First-principles data

When MgIrAuIn [P4mm] is calculated with r2SCAN, the volume of the conventional unit cell (Z = 1) is 68.60 Å³.

When Mg2Cd2S2TeSe [P4/mmm] is calculated with PET-MAD-S 1.6 (machine-learned potential), the unit cell volume is 177.0 Å³, the number of formula units Z is 1 and the volume per atom is 22.13 Å³.